Computed values

HfO2 (hafnia) (Pca21), Hf interstitial (Hf_i); r2SCAN with HSE06 band edges (remark: further charges may be stable); unpaired electrons (charge +4) 0.00; unpaired electrons (charge +3) 1; unpaired electrons (charge +1) 1; unpaired electrons (charge 0) 0.00
MgRuAl (I4mm); r²SCAN; states at the Fermi level per eV per atom of its element (Ru 4d) 0.50; states at the Fermi level per eV per atom of its element (Al 3p) 0.34
CrRh2Pd (R-3m); r²SCAN; nearest neighbours (Cr–Rh) 2.57 Å; nearest neighbours (Pd–Pd) 2.71 Å
Cs2PdH2 (Pnnm), (001) surface plane, film 16.3 angstroms in thickness; optB88-vdW; surface electron affinity 1.57 eV
RbFeF6 (R-3), on the lattice of KFeF6; GGA-PBEsol (remark: doubtful); electron effective mass 4.81 m_e
TaNbMnRu (P4mm); r²SCAN; absorption of a small sphere in water (400 to 700 nm) 7.6 μm²/μm³; absorption of a small sphere in water (700 to 1350 nm) 4.4 μm²/μm³
LaYPt2 (Amm2); r²SCAN; field gradient Vzz (La) -2.37 ×10²¹ V/m²; quadrupole coupling size (La) 11.8 MHz; highest NQR line (La) 2.53 MHz; field gradient Vzz (Y) 1.35 ×10²¹ V/m²; field gradient's asymmetry (Y) 0.81
LiTaSiO5 (P21/c); r²SCAN; elastic constant (C44) 50.3 GPa; elastic constant (C55) 111 GPa; elastic constant (C66) 69.6 GPa; elastic constant (C15) 69.1 GPa; elastic constant (C25) -14.6 GPa; elastic constant (C35) -13.4 GPa
AgZnGaF6 (P-31c); r2SCAN shifted to the HSE06 gap; refractive index at long wavelengths 1.50; electronic permittivity 2.25; refractive index at 589 nm 1.51; birefringence at long wavelengths 0.011; birefringence at 589 nm 0.011; Abbe number 68
K3Sb (potassium antimonide) (P63/mmc); r2SCAN+rVV10; shear modulus 8 GPa; Young's modulus 20 GPa
La4PtGa3 (Pmm2); r²SCAN (remark: metallic, and in good metals electrons carry most of the heat); bulk over shear modulus 3.18; longitudinal sound speed 3.33 km/s; transverse sound speed 1.57 km/s; mean sound speed 1.77 km/s; Debye temperature 175 K; minimum lattice thermal conductivity 0.40 W/(m K)
Fe5Co2 (R-3m), (21-37) surface plane; r2SCAN+rVV10; work function 4.25 eV
HfZr2Pt4Sb4 (I-42m), absolute temperature 600 K; r²SCAN; median free path (heat carriers) 49 nm; median speed (heat carriers) 2.1 km/s; median lifetime (heat carriers) 17 ps
SrAu2Al2 (P4/nmm); r²SCAN; colour CIELAB (L*) 86; colour CIELAB (a*) -1; colour CIELAB (b*) 1; colour CIELAB (C*) 2
CmCoH6 (R-3m); r²SCAN; electrons per atom (filled shells, H 1s) 1.1; band centre from the valence band top (filled shells, H 1s) -3.94 eV
a-Ge0.44Te0.31Sb0.14Se0.11; r2SCAN+rVV10 (remark: a learned potential made the glass); density 5.47 g/cm³
HgMn(SCN)4 (I-4); r²SCAN; energy above hull 260 meV/atom; cohesive energy 4.60 eV/atom; density 2.85 g/cm³; formation energy with spin-orbit coupling 0.053 eV/atom
NiRuSbO6 (P-31c); r2SCAN+U; energy above hull 93 meV/atom; density 6.31 g/cm³; formation energy with spin-orbit coupling -1.318 eV/atom
LiSr2NH2 (Pnma); r²SCAN; theoretical least direct gap 1.85 eV
Ca12MgPd5 (Immm); r²SCAN; resistivity times mean free path along worst axis 26.7 ×10⁻¹⁶ Ω m²
AgHgRhF6 (P-31c); r2SCAN shifted to the HSE06 gap; theoretical onset above band gap 0.42 eV; onset of direct absorption at 10 per μm 3.61 eV; direct absorption at 589 nm 0.00 per μm; efficiency of an ideal solar cell 0.5 μm thick by direct absorption 4.8 %
ZrAgAl2 (P4/mmm); LDA (VWN); density of states within about 0.2 eV of the Fermi level 0.394 states/eV per atom; mean Fermi velocity 5.721 10⁵ m/s
VRuF6 (R-3); AM05; density of states within about 0.2 eV of the Fermi level 0.647 states/eV per atom; spin polarisation near the Fermi level 99.95 %; largest spin moment on one atom 1.675 μB
SrIrCuAl5 (Imm2); r²SCAN; colour CIELAB (L*) 81; colour CIELAB (a*) 3; colour CIELAB (b*) 3; colour CIELAB (C*) 4